Computed values

Task: estimate the DFT (PBEsol) result for hexagonal MgZr3 (P-6m2, #187).
Answer: unit cell volume 89.28 Å³, number of formula units Z 1 and volume per atom 22.32 Å³

Task: estimate the MACE-MPA-0 (machine-learned potential) result for rhombohedral Zn2HfSnO6 (R3, #146).
Answer: unit cell volume (hexagonal axes, Z = 3) 357.4 Å³ and volume per atom 11.91 Å³

Task: estimate the DFT (r2SCAN) result for cubic Sc2TcBe (Fm-3m, #225).
Answer: unit cell volume 263.7 Å³, number of formula units Z 4 and volume per atom 16.48 Å³

Task: estimate the DFT (PBEsol) result for rhombohedral Zr3TaV8 (R3m, #160).
Answer: unit cell volume (hexagonal axes) 561.1 Å³ and number of formula units Z 3